AM05 predicts that monoclinic ordered Sn0.5625Si0.4375 (Cm, #8) has a cell volume V of 903.6 Å³ and a number of atoms in the cell of 32.
PBEsol predicts that cubic ZnIr2Hf (Fm-3m, #225) has a cell volume V (16 atoms) of 243.1 Å³.
r²SCAN+rVV10 predicts that Sb3AsS6 (Pmc21) has a cell volume V (Z = 2) of 480.2 Å³ and a volume per atom of 24.01 Å³.
r²SCAN+rVV10 gives HfZn2Sn (P4/mmm) a cell volume V (4 atoms) of 70.24 Å³ and a volume per atom of 17.56 Å³.